* ordered Mg0.5Hg0.5Se (#115): r2SCAN+rVV10 E_hull 37 meV atom⁻¹, cohesive energy per atom 2.82 eV/atom, ρ 5.79 g/cm³, ΔH_f (incl. SOC) -0.832 eV/atom
* AgHg2AlTe4 (#121), nickel atom occupying an aluminum lattice site (Ni_Al), growth conditions giving the lowest defect formation energy: r2SCAN+rVV10 with HSE06 band edges formation energy E_f of the defect with charge +3 for a Fermi level at the top of the valence band 1.39 eV, formation energy E_f of the defect with charge +2 for a Fermi level at the top of the valence band 1.16 eV, formation energy E_f of the defect with charge +1 for a Fermi level at the top of the valence band 0.82 eV, formation energy E_f of the defect with charge 0 for a Fermi level at the top of the valence band 0.94 eV, formation energy E_f of the defect with charge -1 for a Fermi level at the top of the valence band 1.38 eV, formation energy E_f of the defect with charge -2 for a Fermi level at the top of the valence band 2.57 eV
* C6H2O2Br4 (P21/c): r2SCAN+rVV10 shifted to the HSE06 gap long-wavelength limit of the optical refractive index n_∞ 1.90, optical permittivity ε_opt 3.62, optical constant n at 589 nm 1.96, zero-frequency electronic birefringence Δn(0) 0.143, birefringence Δn at 589 nm 0.156, reciprocal dispersive power 21
* LiNiPtO4 (#74): HSE06 calculated band gap 1.6 eV